DFT results

formula, symmetry, functional, remark, hole mass (harmonic mean over directions) [m_e]
SnZrCl6, R-3, DFT-LDA, doubtful, 1.416